First-principles data

manganous sulfide (MnS) in No. 194 / r2SCAN+rVV10 / magnetic moment per atom 0.00 μB/atom
CsScW2O8 (cesium scandium tungsten oxide) in No. 164 / r²SCAN / magnetic moment per atom 0.00 μB/atom
titanium(II) fluoride (TiF2) in No. 225 / HSE06 / magnetic moment per atom 0.00 μB/atom
CrReB (chromium rhenium boride) in No. 127 / r²SCAN / magnetic moment per atom 0.00 μB/atom
B1 H1 Ru1 Sr1 in No. 129 / r²SCAN / magnetic moment per atom 0.00 μB/atom
VWN2Se2 in P4/mmm, -1.5% biaxial strain in the (001) plane / r2SCAN+rVV10 / magnetic moment per atom 0.30 μB/atom
Rb2Pd3S4 (rubidium palladium sulfide) in No. 69 / r²SCAN / magnetic moment per atom 0.00 μB/atom
B2 K1 O6 P1 in No. 9 / r²SCAN / magnetic moment per atom 0.00 μB/atom
AlWO4 (aluminum tungsten oxide) in No. 12 / r2SCAN+U / magnetic moment per atom 0.00 μB/atom
LaPtCd2 in Cmcm / r²SCAN / magnetic moment per atom 0.00 μB/atom
In3 Li1 P2 S2 in No. 115 / r2SCAN+rVV10 / magnetic moment per atom 0.00 μB/atom
molybdic anhydride-II in No. 11 / vdW-DF-cx / magnetic moment per atom 0.00 μB/atom
B1 Nb1 O4 in No. 141 / r²SCAN / magnetic moment per atom 0.00 μB/atom
BaSr2V2O8 (barium strontium vanadium oxide) in No. 166 / r²SCAN / magnetic moment per atom 0.00 μB/atom
CuZnGe (copper zinc germanide) in No. 216 / PBEsol / magnetic moment per atom 0.00 μB/atom
Fe3Co3Ga2C (iron cobalt gallium carbide) in No. 99, -1% biaxial strain in the (001) plane / PBEsol / magnetic moment per atom 0.81 μB/atom
Zr2AlC MAX phase / r²SCAN / magnetic moment per atom 0.00 μB/atom
rock-salt YSb in Fm-3m / r2SCAN+rVV10 / magnetic moment per atom 0.00 μB/atom
Ag1 Bi1 O1 S1 in No. 129 / r2SCAN+D4 / magnetic moment per atom 0.00 μB/atom
K2Ca4USi4O16 in P-1 / r²SCAN / magnetic moment per atom 0.00 μB/atom
intermetallic Hf6Ru3Au4Sn7 in No. 146 / r²SCAN / magnetic moment per atom 0.00 μB/atom
CaTi2O4 (calcium titanium oxide) in No. 88 / r2SCAN+U / magnetic moment per atom 0.00 μB/atom
LiCoS2 (lithium cobalt sulfide) in No. 164 / r²SCAN / magnetic moment per atom 0.00 μB/atom
thallium antimony disulfide (TlSbS2) in No. 8 / r2SCAN+rVV10 / magnetic moment per atom 0.00 μB/atom